Computed values

compound; space group; functional; result; experiment
HfZrO4; P-4m2; r²SCAN; "mean linear thermal expansion at 300 K 10.8 ppm/K; mean linear thermal expansion from 300 to 1000 K 12.0 ppm/K; fully quasi harmonic thermal expansion at 300 K 11.8 ppm/K; mean Gruneisen parameter at 300 K 2.11; thermal pressure at 300 K 5.9 MPa/K; zero point swelling 0.69 % of volume"; -
La3Ni2B2N3; I4/mmm, tetragonal; r²SCAN; "mean linear thermal expansion at 300 K 10.2 ppm/K; fully quasi harmonic thermal expansion at 300 K 10.8 ppm/K; electrons part of thermal expansion 0.1 ppm/K; mean Gruneisen parameter at 300 K 1.84; thermal pressure at 300 K 4.5 MPa/K; zero point swelling 0.64 % of volume"; -
kesterite Cu2ZnSnS4; -; r²SCAN; "mean linear thermal expansion at 300 K 9.8 ppm/K; mean linear thermal expansion from 300 to 1000 K 10.7 ppm/K; fully quasi harmonic thermal expansion at 300 K 10.3 ppm/K; mean Gruneisen parameter at 300 K 1.17; thermal pressure at 300 K 2.2 MPa/K; zero point swelling 0.59 % of volume"; -
calcite-type ScBO3; -; r²SCAN; "mean linear thermal expansion at 300 K 5.1 ppm/K; mean linear thermal expansion from 300 to 1000 K 6.5 ppm/K; fully quasi harmonic thermal expansion at 300 K 5.2 ppm/K; mean Gruneisen parameter at 300 K 0.98; thermal pressure at 300 K 2.5 MPa/K; zero point swelling 0.75 % of volume"; linear thermal expansion coefficient 9.72 10⁻⁶/K (calcite type, along c, 298 K)
NiTi2O5; Cmcm, orthorhombic; r²SCAN+U; "mean linear thermal expansion at 300 K 6.8 ppm/K; mean linear thermal expansion from 300 to 1000 K 8.2 ppm/K; fully quasi harmonic thermal expansion at 300 K 7.0 ppm/K; mean Gruneisen parameter at 300 K 1.33; thermal pressure at 300 K 3.6 MPa/K; zero point swelling 0.74 % of volume"; -
GaAl3P4; P-43m, cubic; r²SCAN; "mean linear thermal expansion at 300 K 4.0 ppm/K; mean linear thermal expansion from 300 to 1000 K 5.0 ppm/K; fully quasi harmonic thermal expansion at 300 K 4.0 ppm/K; mean Gruneisen parameter at 300 K 0.63; thermal pressure at 300 K 1.1 MPa/K; zero point swelling 0.49 % of volume"; -
Co3Ru; P-6m2, hexagonal; r²SCAN; "mean linear thermal expansion at 300 K 13.9 ppm/K; fully quasi harmonic thermal expansion at 300 K 15.4 ppm/K; electrons part of thermal expansion 0.2 ppm/K; mean Gruneisen parameter at 300 K 2.85; thermal pressure at 300 K 9.7 MPa/K; zero point swelling 0.56 % of volume"; -
SrN2; I4/mmm, tetragonal; r²SCAN; "mean linear thermal expansion at 300 K 17.9 ppm/K; fully quasi harmonic thermal expansion at 300 K 19.8 ppm/K; electrons part of thermal expansion -0.2 ppm/K; mean Gruneisen parameter at 300 K 1.71; thermal pressure at 300 K 3.7 MPa/K; zero point swelling 0.99 % of volume"; -
D022 TaAl3; -; r²SCAN; "mean linear thermal expansion at 300 K 8.5 ppm/K; mean linear thermal expansion from 300 to 1000 K 9.4 ppm/K; fully quasi harmonic thermal expansion at 300 K 8.8 ppm/K; mean Gruneisen parameter at 300 K 1.54; thermal pressure at 300 K 3.6 MPa/K; zero point swelling 0.53 % of volume"; linear thermal expansion coefficient 11.7 10⁻⁶/K